Within r2SCAN, Ga5CdFe (Ama2, no. 40) (using the FeAl5Cd cell parameters) is found to have a mean distance to the nearest neighbour of 2.504 Å and a mean distance from the Ga site to its 11 nearest neighbours of 2.795 Å.
Within r²SCAN + SOC, Sr2GaGeP (P21/m) (remark: The undoped crystal's own electrons and holes change the coefficient by 10 μV/K or more up to 10¹⁸ per cm³ at 300 K, up to 10¹⁹ at 600 K and up to 10²⁰ at 900 K, and the second set's often at heavier doping and lower temperature too. Those values hang on the gap, and on giving electrons and holes the same relaxation time. r2SCAN usually makes a gap too narrow. HSE06 gives these bands a gap of 0.39 eV) is found to have a undoped Seebeck coefficient (third, 600 K) of -33 μV/K and a undoped Seebeck coefficient (third, 900 K) of -47 μV/K.
Within PBEsol, ordered Mg0.75Hg0.25S (P-43m, no. 215) (uniaxial [001] strain of -2.25%) is found to have a volume of 23.1 Å³/atom.
Within r2SCAN, IrCeSi3 (I4mm, no. 107) is found to have a plasma frequency of 2.29 eV, a rms Fermi velocity of 3.38 ×10⁵ m/s, a resistivity times mean free path of 34.1 ×10⁻¹⁶ Ω m², a lowest plasma frequency of 2.13 eV, a highest plasma frequency of 2.58 eV and a resistivity times mean free path along best axis of 27.9 ×10⁻¹⁶ Ω m².
Within PBEsol, NiAs-type chromium(II) telluride (P6_3/mmc, no. 194) is found to have a current weighted mean free path at 300 K of 4.4 nm and a currents spin polarisation towards the majority of 8 %.
Co3MoTi4 (P4/mmm, no. 123) was studied in EAM (force field), where its bulk modulus equals 136 GPa.
The (010) surface of InGaAs2 (Pmc21) (7.2 Å film) was studied in MACE-MPA-0 (machine-learned potential), where its surface energy equals 0.45 J/m2.
The (010) face of thortveitite (scandium pyrosilicate) (C2/m, no. 12) (top layer Sc, then 2 O, from the bulk band edges) was studied in r2SCAN, where its surface electron affinity equals 1.62 eV.
Within r2SCAN, Zn2Cu9La3 (Immm, no. 71) is found to have a permittivity at 633 nm (ε1) of -9.4 and a permittivity at 633 nm (ε2) of 17.
CuTe(001) (Pmmn) covered by BaMoO3(100) (Pm-3m) was studied in r²SCAN+rVV10, where its work of separation equals 1.03 J/m², its shortest distance across equals 3.18 Å and its contact potential equals -3.05 eV.
Within r2SCAN, LuLiOS (P4/nmm, no. 129) is found to have a mean lattice thermal conductivity at 300 K of 8.559 W/(m K), a lattice thermal conductivity across the c axis at 300 K of 11.07 W/(m K), a lattice thermal conductivity along the c axis at 300 K of 3.537 W/(m K) and a mean lattice thermal conductivity at 300 K with a single isotope of each element of 8.714 W/(m K).
Within r²SCAN+rVV10, C4H8O2S2 (P21/c) is found to have an electrons per atom (filled shells, S 3p) of 2.8 and a band centre from the valence band top (filled shells, S 3p) of -4.50 eV.
Ge3Ga3Sb3SeS2 (P31m, no. 157) (uniaxial [11-20] strain of +1%) was studied in rVV10, where its energy relative to the unstrained cell equals 0.514 meV/atom and its uniaxial stress, positive in tension equals 0.605 GPa.
A lead dopant on a silicon site in amorphous N0.5714Si0.4286 (site average) was studied in HSE06 (remark: this method missed its lab check in oxides; a learned potential made the glass; only 2 of 6 sites gave a value), where its vertical level above valence band (charge +1 to 0) equals 1.77 eV and its vertical level below conduction band (charge +1 to 0) equals 2.28 eV.
Within r²SCAN + SOC, mobile holes (h⁺) in TaBi3O7 (C222_1, no. 20) is found to have a highest power factor over relaxation time (300 K) of 15 ×10¹⁰ W/(m K² s), a highest power factor over relaxation time (600 K) of 19 ×10¹⁰ W/(m K² s) and a highest power factor over relaxation time (900 K) of 19 ×10¹⁰ W/(m K² s).
Within mBEEF, Pt3Al (Pm-3m) is found to have a density of states within about 0.4 eV of the Fermi level of 0.555 states/eV per atom.
Within r²SCAN+rVV10, Y3Sb2As (I4/mmm, no. 139) is found to have a formation energy of -1.51 eV/atom.
Within r²SCAN shifted to the HSE06 gap, CsBO2 (R-3c) is found to have an onset of direct absorption at 1 per μm of 6.26 eV, a calculated onset above band gap of 0.75 eV, an onset of direct absorption at 10 per μm of 7.52 eV, a direct absorption at 589 nm of 0.00 per μm and an efficiency of an ideal solar cell 0.5 μm thick by direct absorption of 0.0 %.
Within r2SCAN, the (42-3) Be2Zn3S5 surface (C2, no. 5) is found to have a surface energy of 0.59 J/m2.
CrZr4N5 (R-3m, no. 166) was studied in PBEsol, where its net magnetic moment equals 0.19 μB/atom.
NbTiZr2 (Fm-3m, no. 225) was studied in r2SCAN, where its states at the Fermi level per eV per atom of its element (Zr 4d) equals 0.86, its states at the Fermi level per eV per atom of its element (Ti 3d) equals 0.78 and its states at the Fermi level per eV per atom of its element (Nb 4d) equals 0.89.
Within r2SCAN, SrCu2In4 (Pnma) is found to have a mean Bader charge (Sr) of 1.31 e, a mean Bader charge (Cu) of -0.50 e and a mean Bader charge (In) of -0.08 e.
Within r2SCAN, GaY2Si (Amm2, no. 38) is found to have a bulk modulus of 82 GPa.
A (11-20)-oriented film of BaGeAs (around 9 angstroms thick, outermost arsenic swapped out for antimony) was studied in r2SCAN, where its density of states within about 0.2 eV of the Fermi level equals 0.367 states/eV per atom.
NaRbCsSb (P-3m1, no. 164) was studied in r²SCAN+rVV10, where its mean Bader charge (Cs) equals 0.62 e, its mean Bader charge (Rb) equals 0.68 e, its mean Bader charge (Na) equals 0.75 e and its mean Bader charge (Sb) equals -2.05 e.
Within r²SCAN+U, rubidium cobalt trifluoride (Pm-3m, no. 221) (at a temperature of 300 K) is found to have a frequency below which heat is carried in 100 nm grains (50%) of 129 cm-1 and a frequency below which heat is carried in 100 nm grains (90%) of 298 cm-1.
Within r2SCAN, Ag3In (I4/mmm) is found to have a states at the Fermi level of 0.29 per eV per atom.
A randomly mixed alloy of Ti0.95Hf0.05O2 (Pbca, no. 61) was studied in r2SCAN, where its mean nearest neighbour distances (Ti–O) equals 1.96 Å and its mean nearest neighbour distances (Hf–O) equals 2.06 Å.
Within r2SCAN, GaPdPr (Pnma, no. 62) is found to have a field gradient Vzz (Pd) of 11.9 ×10²¹ V/m², a field gradient's asymmetry (Pd) of 0.14, a quadrupole coupling size (Pd) of 190 MHz, a highest NQR line (Pd) of 56.8 MHz, a field gradient Vzz (Ga) of 4.82 ×10²¹ V/m² and a field gradient's asymmetry (Ga) of 0.42.
ZrVP2O8 (C2/m, no. 12) was studied in r²SCAN+U, where its bulk over shear modulus equals 1.58, its longitudinal sound speed equals 6.69 km/s, its transverse sound speed equals 3.92 km/s, its mean sound speed equals 4.34 km/s, its Debye temperature equals 566 K and its minimum lattice thermal conductivity equals 1.5 W/(m K).
La2Rh9B6 (P6/mmm) was studied in r2SCAN, where its interband ε2 (0.5 eV) equals 44, its interband ε2 (0.75 eV) equals 26, its interband ε2 (1 eV) equals 20, its interband ε2 (1.25 eV) equals 18, its interband ε2 (1.5 eV) equals 19 and its interband ε2 (2 eV) equals 17.
ML PtTe2 in contact with Cu(111) was studied in r²SCAN+rVV10, where its unrelaxed work of separation equals 1.32 J/m², its spacing equals 2.38 Å, its work function of the contact equals 4.76 eV and its change of vacuum level on adding the sheet equals -0.181 eV.